First-principles data

PBEsol predicts that Fe2Sb3 (R-3c, No. 167) ((0001)-plane biaxial strain: +1.5%) (remark: doubtful) has a longest Fe bond length in the first coordination shell of 2.570 angstrom.